| Crystal | Symmetry | Method | Result |
|---|---|---|---|
| HfPd | Pm-3m | PET-OMat-S (machine-learned potential) | unit cell volume (Z = 1) 36.69 Å³ |
| Au3PO4 | P-43m | PBEsol+D3(BJ) | conventional cell volume (Z = 1) 114.0 Å³ |